| Crystal | Symmetry | Method | Remark | Result |
|---|---|---|---|---|
| rhombohedral Ta2Ru3Sn2 | No. 160 | r²SCAN | - | cell volume (hexagonal axes, 21 atoms) 366.0 Å³; volume per atom 17.43 Å³ |
| monoclinic Bi2ScS4I | No. 12 | r²SCAN | - | conventional cell volume 429.8 Å³; number of atoms in the cell 16 |
| tetragonal K5PS | No. 123 | r²SCAN | - | volume of the conventional unit cell (Z = 1) 224.8 Å³; volume per atom 32.12 Å³ |
| cubic GdScFe4 | No. 216 | GGA-PBEsol | not the ground state | conventional cell volume 341.1 Å³; number of formula units Z 4; volume per atom 14.21 Å³ |
| cubic ScIr2Cd | No. 225 | PET-OMat-S (machine-learned potential) | - | conventional cell volume (16 atoms) 271.2 Å³; volume per atom 16.95 Å³ |
| orthorhombic MoNiB2 | No. 62 | GGA-PBEsol | - | unit-cell volume (16 atoms) 146.2 Å³ |
| orthorhombic Cs2InP | No. 38 | r2SCAN+rVV10 | - | unit cell volume 324.8 Å³; number of formula units Z 2 |
| Ru3Zr2Si | P-3m1 | DFT-LDA | - | conventional cell volume 90.96 Å³; number of formula units Z 1; volume per atom 15.16 Å³ |